Calculated properties

Ir(001) on Li3PO4(110) (lithiophosphate structure)
functional: r2SCAN+rVV10
remark: this method failed a lab check: a work of adhesion's change between two substrates
work of separation: 0.720 J/m²
work of adhesion (at most twice the metal's surface energy): 0.723 J/m²
contact angle: 143 degrees

BaCa2(CO3)2F2 [Cmcm], Cl on O's site, site 8g at 0.14 0.63 0.25, in the growth that favours it most
functional: r2SCAN with HSE06 band edges
formation energy with Fermi level at valence band top (charge +1): -0.20 eV
formation energy with Fermi level at valence band top (charge 0): 2.74 eV
formation energy with Fermi level at valence band top (charge -1): 6.31 eV

GdPdAl [Pnma], (112) face
functional: r²SCAN
surface energy: 1.3 J/m²

Cu3Ag [P63/mmc]
functional: LAK
remark: doubtful: it includes the strain energy of another functional's geometry
formation energy: 0.1 eV per atom

HfRh2Pd [P4/mmm]
functional: r²SCAN
permittivity at 633 nm (ε1): 4.1
permittivity at 633 nm (ε2): 14

beta-MoNi4
functional: r²SCAN
interband ε2 (0.5 eV): 84
interband ε2 (0.75 eV): 51
interband ε2 (1 eV): 42
interband ε2 (1.25 eV): 49
interband ε2 (1.5 eV): 50
interband ε2 (2 eV): 52

Ba6SbI3Br2 [C2/m]
functional: r2SCAN+rVV10
field gradient Vzz (Sb): -0.31 ×10²¹ V/m²
field gradient's asymmetry (Sb): 0.28
quadrupole coupling size (Sb): 4.06 MHz
highest NQR line (Sb): 1.20 MHz
field gradient Vzz (Br): 1.24 ×10²¹ V/m²
field gradient's asymmetry (Br): 0.17

La2Pd2Al3 [C2/m]
functional: r²SCAN
plasma frequency: 3.78 eV
rms Fermi velocity: 4.33 ×10⁵ m/s
resistivity times mean free path: 16.0 ×10⁻¹⁶ Ω m²
lowest plasma frequency: 3.24 eV
highest plasma frequency: 4.19 eV
resistivity times mean free path along best axis: 14.1 ×10⁻¹⁶ Ω m²

Pb5CdSn2Se8 [Cm]
functional: N12
volume: 28 Å³ per atom

Li2BaHfS4 [I-42m]
functional: r²SCAN
energy above hull: 71 meV/atom
cohesive energy: 4.77 eV/atom
density: 3.95 g/cm³
formation energy with spin-orbit coupling: -1.847 eV/atom

GeIrTe [P21/c], electrons as charge carriers
functional: r2SCAN+SOC
remark: The undoped crystal's own electrons and holes change the coefficient by 10 μV/K or more up to 10¹⁸ per cm³ at 900 K, and the second set's often at heavier doping and lower temperature too. Those values hang on the gap, and on giving electrons and holes the same relaxation time. r2SCAN usually makes a gap too narrow. HSE06 gives these bands a gap of 1.32 eV
highest power factor over relaxation time (300 K): 28 ×10¹⁰ W/(m K² s)
highest power factor over relaxation time (600 K): 57 ×10¹⁰ W/(m K² s)
highest power factor over relaxation time (900 K): 73 ×10¹⁰ W/(m K² s)

MnGe2O6 [P42/mnm]
functional: r2SCAN+U
density: 5.87 g/cm³
energy above competing phases: 0 meV/atom